First-principles data

At the AM05 level, high quartz (O2Si) shows a unit cell volume (Z = 3) of 124.4 Å³. At the LDA level, CrIr3Mn3V (P-6m2, hexagonal) shows a unit cell volume (8 atoms) of 96.62 Å³. At the r²SCAN+rVV10 level, MoS2Se4W2 (P3m1, trigonal) shows a unit cell volume of 183.2 Å³ and a number of formula units Z of 1. According to r²SCAN+rVV10, AuNi2Sc4Zn (R-3m, rhombohedral) has a unit cell volume (hexagonal axes) of 411.0 Å³ and a number of formula units Z of 3.